Crystal; Symmetry; System; Theory; Longitudinal modulus, as AMSET was given it [GPa]
beryllium telluride (BeTe); P4/nmm; temperature: 300, bands: hse06, carriers: holes, doping: 19; strained cells' stresses (r2SCAN+rVV10); 46
Na3Sc7S12; C2/m; temperature: 300, bands: hse06, carriers: holes, doping: 19; strained cells' stresses (r2SCAN); 113